Calculated properties

Calculations on monoclinic CuPd<sub>3</sub>Sb (space group P2<sub>1</sub>/m) with DFT-r2SCAN yield a real part of the dielectric function at 633 nm of -6.6 and an imaginary part of the relative permittivity at 633 nm of 18.
Calculations on monoclinic CsMnO<sub>2</sub> (space group C2/c) with DFT-HSE06 yield a calculated smallest valence-to-conduction band separation at the same k-point of 3.79 eV.
With DFT-PBEsol, we obtain for rhombohedral Cr<sub>2</sub>NiO<sub>6</sub>Sn (space group R3) (-1.5% biaxial strain in the (11-20) plane) a volume of 10.0 Å^3/atom.
Calculations on monoclinic Ge<sub>2</sub>MnSe<sub>4</sub> (space group C2/m) (spins parallel) with BEEF-vdW yield a net magnetization of 0.46 μ_B/atom.